K3Pu(BO3)2 in C2/m by HSE06 → calculated lowest direct bandgap 2.97 eV
triclinic BaCl8IrLi2 in P-1 by r2SCAN+rVV10 → calculated lowest direct bandgap 0.50 eV
Ga4Se3S in P63/mmc by HSE06 → calculated lowest direct bandgap 1.99 eV
monoclinic manganese fluorosilicate (MnSiF6) in P2_1/c by HSE06 → calculated lowest direct bandgap 6.83 eV
hexagonal GaIn3N4 in P6_3mc by HSE06+D3 → calculated lowest direct bandgap 1.25 eV, calculated E_g^SOC 1.25 eV, D_calc 6.98 g/cm3, signed distance to the hull of all other phases (positive above) 28 meV/atom
K3Ta2AsS11 in Cc, on the r2SCAN structure by an optimally tuned hybrid with spin-orbit coupling → calculated lowest direct bandgap 3.39 eV [expt.: optical gap = 2.21 eV (powder, electronic absorption spectroscopy)]
monoclinic samarium oxide (Sm2O3) in C2/m by r2SCAN+D4 (remark: 4f levels left out) → calculated lowest direct bandgap 4.42 eV [expt.: Sm2O3 (B-form, C2/m): optical gap = 5.04 eV (film, 298 K, UV absorption edge)]
orthorhombic Bi3I4LaO4 in Amm2 by HSE06 → calculated lowest direct bandgap 2.48 eV, calculated E_g^SOC 1.92 eV, calculated lowest direct energy gap with spin–orbit effects 1.92 eV
K2AgNp2Se6 in P-1 by HSE06 → calculated lowest direct bandgap 0.57 eV
orthorhombic BeF4H8N2 in Pnma by r2SCAN+rVV10 → calculated lowest direct bandgap 7.51 eV
triclinic Nd6O20P4Pb in P-1 by HSE06 (remark: 4f levels left out) → calculated lowest direct bandgap 5.61 eV
monoclinic O11SrTa2V2 in Cm by GW (G0W0@r2SCAN) → calculated lowest direct bandgap 4.76 eV, QP renormalization factor Z_VBM 0.74, quasiparticle weight at the conduction band minimum 0.77, calculated E_g^SOC 4.69 eV, calculated lowest direct energy gap with spin–orbit effects 4.69 eV
cubic Ag3As6Ge5 in I-43m by HSE06 → calculated lowest direct bandgap 0.99 eV, calculated E_g^SOC 0.94 eV
27R-silicon carbide by HSE06 → calculated lowest direct bandgap 4.20 eV [expt.: SiC (cubic, F-43m): smallest direct gap = 6.0 eV (300 K)]
tetragonal Cl4F2K2Re in I4/mmm by HSE06 → calculated lowest direct bandgap 2.86 eV
monoclinic SmAg(C2O4)(SO4)·2H2O in P2_1/c by r2SCAN+rVV10 (remark: 4f levels left out) → calculated lowest direct bandgap 2.92 eV
C5H8N2O5 in P-1 by HSE06 → calculated lowest direct bandgap 5.96 eV, calculated E_g^SOC 5.94 eV
monoclinic BiNaO2 in C2/c by HSE06 → calculated lowest direct bandgap 2.00 eV, calculated E_g^SOC 2.04 eV
orthorhombic BaS5Sn2 in Pccn by B3LYP → calculated lowest direct bandgap 2.85 eV
trigonal CsRbSSe in P3m1 by HSE06 → calculated lowest direct bandgap 2.57 eV, calculated E_g^SOC 2.11 eV
Ge5Si3O16 in Cmmm by HSEsol → calculated lowest direct bandgap 5.16 eV, D_calc 5.71 g/cm3, signed distance to the hull of all other phases (positive above) 48 meV/atom
ReF5 in C2/c by HSE06 → calculated lowest direct bandgap 2.65 eV
monoclinic N2OS3 in Cc by r2SCAN+rVV10 → calculated lowest direct bandgap 2.42 eV
tetragonal Cd2HgMgS4 in I-42m by HSE06+D3 → calculated lowest direct bandgap 2.29 eV, calculated E_g^SOC 2.28 eV, D_calc 5.03 g/cm3, signed distance to the hull of all other phases (positive above) 34 meV/atom
LaCr(AsO4)2 in P-3m1 by HSE06 → calculated lowest direct bandgap 4.82 eV
C15H16Cl4S2Sn in C2/c by r2SCAN+rVV10 → calculated lowest direct bandgap 2.06 eV, calculated E_g^SOC 1.97 eV
Cs3Sr2Br4Cl3 in Imm2 by HSE06 → calculated lowest direct bandgap 5.71 eV, calculated E_g^SOC 5.58 eV
tetragonal GeMgSr in P4/nmm by HSE06 → calculated lowest direct bandgap 0.20 eV, calculated E_g^SOC 0.00 eV
Sm2Co(SO4)2(TeO3)2 in P-1 by HSE06 (remark: 4f levels left out) → calculated lowest direct bandgap 4.76 eV, calculated E_g^SOC 4.68 eV
monoclinic FeMoO5Rb in P2_1 by HSE06 → calculated lowest direct bandgap 4.31 eV
orthorhombic O18Se5Sr2V3 in Pnma, lattice parameters and atomic positions from r2SCAN+U by CAM-B3LYP → calculated lowest direct bandgap 7.48 eV
monoclinic gadolinium borate (GdBO3) in C2/c by HSE06 → calculated lowest direct bandgap 7.01 eV